[r2SCAN+rVV10 with dielectric-dependent hybrid r2SCAN band edges] CdSnAs2(101)/ZnSnSb2(101) heterojunction (remark: not checked against measurements): valence band lineup (film measured from the substrate) = -0.52 eV, conduction band lineup (film measured from the substrate) = -0.66 eV